Calculated properties

We ran r2SCAN+rVV10 on AlAgSiSe₄ (space group I4̄, tetragonal) and found that its unit cell volume (14 atoms) is 349.3 Å³ and its volume per atom is 24.95 Å³.